Sc2PtGa in P4/mmm, no. 123 by WC => unit cell volume 71.01 Å³, number of formula units Z 1